Crystal  Space group  Functional  Result
FrTaBr<sub>6</sub>  C2/c, #15  r2SCAN+rVV10  hole effective mass m<sub>h</sub>* at 6° from [100] 3.3 m₀; hole effective mass at 6° from the c* axis 6.0 m₀; hole effective mass along b 6.4 m₀
C<sub>13</sub>H<sub>12</sub>O<sub>6</sub>  P2<sub>1</sub>, #4  r2SCAN+rVV10  a-axis hole effective mass 1.8 m₀; hole effective mass along b 6.6 m₀
β-Mg<sub>2</sub>P<sub>2</sub>O<sub>7</sub>  C2/m, #12  DFT-r2SCAN  hole effective mass at 4° from the c* axis 1.7 m₀; hole effective mass along b 2.1 m₀; hole effective mass m<sub>h</sub>* at 4° from [100] 11 m₀
Fr<sub>2</sub>EuBr<sub>4</sub>  I4/mmm, #139  r2SCAN+rVV10  in-plane (ab) hole effective mass 16 m₀
Cs<sub>2</sub>NaAg<sub>3</sub>F<sub>12</sub>  R-3, #148  DFT-r2SCAN  in-plane (ab) hole effective mass 4.2 m₀; hole effective mass along the c axis 45 m₀
gamma-K<sub>5</sub>YbMo<sub>4</sub>O<sub>16</sub>  -  DFT-r2SCAN  hole effective mass at 16 degrees from the direction perpendicular to the bc plane 34 m₀
KPbTbBr<sub>6</sub>  P-31c, #163  r2SCAN+rVV10  in-plane (ab) hole effective mass 5.7 m₀; hole effective mass along the c axis 6.8 m₀
SnN<sub>2</sub>F<sub>2</sub>  Cm, #8  r2SCAN+rVV10  a-axis hole effective mass 1.4 m₀; hole effective mass along b 1.8 m₀